Computed values

Compound, Space group, Case, Method, Phonon frequency below which 50% of the heat is carried [cm⁻¹], Phonon frequency below which 90% of the heat is carried [cm⁻¹]
LaMn₂SiN, No. 63, evaluated at temperature T = 300 K, DFT (r2SCAN), 65, 156